crystal  symmetry  functional  formation energy [eV/atom]
RhCuAl  P-3m1  DFT-PBEsol  -0.56